| formula | space group | functional | heat of formation [eV/atom] |
|---|---|---|---|
| hexagonal LaZnAs | P6₃/mmc, #194 | PET-MAD-S 1.6 (machine-learned potential) | -0.94 |